According to PBEsol interface lineup with HSE06 bulk band edges including spin-orbit coupling, Zr3Si5 on silicon doped at 2.5 × 10²⁰ cm⁻³ with gallium occupying 1/3 of the sites in plane 1 has an electron barrier of 0.342 eV.
According to LDA, Ca on 2-plane MgS on InP(110) has an electron barrier of 0.152 eV, a work of separation of 1.26 J/m² and a pinning slope S of 0.44.
At the PBEsol interface lineup with HSE06 bulk band edges including spin-orbit coupling level, CoSi2 on Si, type B, 2/3 P in plane 2, doped to 3 × 10²⁰ cm⁻³ shows an electron barrier of 0.279 eV.
At the PBE level, La3Si5 on Si, doped to 3 × 10²⁰ cm⁻³ shows an electron barrier of 0.238 eV, a work of separation of 2.77 J/m², a Fermi level's depth in the slab's own bands of 0.00 eV and a log10 of the p-type contact resistivity of -8.78 Ω cm².